- largely disordered BeNb on amorphous HfSiO4 with 2 O/nm² between them: DFT-r2SCAN (remark: a learned potential made the glass) Φm,vac (separated metal slab) 3.922 eV, unrelaxed work of adhesion 2.376 J m⁻²
- TaSi on a HfO₂ substrate: DFT-r2SCAN (remark: a learned potential made the glass) Φm,vac (separated metal slab) 4.227 eV, unrelaxed work of adhesion 1.826 J m⁻²
- Cu₃Hf on a ZrO₂ substrate: DFT-r2SCAN (remark: a learned potential made the glass) Φm,vac (separated metal slab) 3.88 eV, unrelaxed work of adhesion 2.52 J m⁻²
- crystalline NbTiN₂ on a ZrO₂ substrate: DFT-r2SCAN (remark: a learned potential made the glass) Φm,vac (separated metal slab) 2.783 eV, unrelaxed work of adhesion 1.969 J m⁻²
- Ti₃Si on a ZrO₂ substrate: DFT-r2SCAN (remark: a learned potential made the glass) Φm,vac (separated metal slab) 3.508 eV, unrelaxed work of adhesion 4.090 J m⁻²
- crystalline W₃TiN₄ on a HfSiO₄ substrate, with 4.5 interfacial O atoms per nm²: DFT-r2SCAN (remark: a learned potential made the glass) Φm,vac (separated metal slab) 5.537 eV
- crystalline MoWN2 on amorphous HfO2 with 4.5 O/nm² between them: DFT-r2SCAN (remark: a learned potential made the glass) Φm,vac (separated metal slab) 5.883 eV
- crystalline Hf3VN4 on amorphous HfO2 with 7 O/nm² between them: DFT-r2SCAN (remark: a learned potential made the glass) Φm,vac (separated metal slab) 5.314 eV
- crystalline ScVN₂ on a HfO₂ substrate: DFT-r2SCAN (remark: a learned potential made the glass) Φm,vac (separated metal slab) 2.682 eV, unrelaxed work of adhesion 1.961 J m⁻²
- crystalline Cu3Ir on amorphous HfSiO4 with 2 O/nm² between them: DFT-r2SCAN (remark: a learned potential made the glass) Φm,vac (separated metal slab) 5.628 eV, unrelaxed work of adhesion 1.108 J m⁻²
- crystalline AlNb on a ZrO₂ substrate, with 4.5 interfacial O atoms per nm²: DFT-r2SCAN (remark: a learned potential made the glass) Φm,vac (separated metal slab) 4.582 eV, unrelaxed work of adhesion 3.129 J m⁻²
- Cd₃Al on a HfO₂ substrate: DFT-r2SCAN (remark: a learned potential made the glass) Φm,vac (separated metal slab) 3.993 eV, unrelaxed work of adhesion 1.014 J m⁻²
- Pt₃Nb on an Al₂O₃ substrate: DFT-r2SCAN (remark: a learned potential made the glass) Φm,vac (separated metal slab) 4.68 eV, unrelaxed work of adhesion 1.80 J m⁻²
- crystalline Mo₃Cd on an Al₂O₃ substrate, with 4.5 interfacial O atoms per nm²: DFT-r2SCAN (remark: a learned potential made the glass) Φm,vac (separated metal slab) 4.886 eV, unrelaxed work of adhesion 1.703 J m⁻²
- Y3Nb on amorphous HfO2: DFT-r2SCAN (remark: a learned potential made the glass) Φm,vac (separated metal slab) 2.986 eV
- crystalline Nb3HfC4 on amorphous ZrO2 with 4.5 O/nm² between them: DFT-r2SCAN (remark: a learned potential made the glass) Φm,vac (separated metal slab) 5.138 eV